MoMnRuAl [F-43m] was studied in r2SCAN, where its total magnetic moment equals 0.00 μB/formula unit.

MgCuAs [P63mc] was studied in r2SCAN, where its net magnetisation equals 0.00 μB per formula unit.

Within r2SCAN, LiOsSnZr [F-43m] is found to have a M_tot per f.u. of 0.00 Bohr magnetons.

CsCl-type CoTi was studied in vdW-DF2, where its total spin moment equals 0.85 μB per formula unit.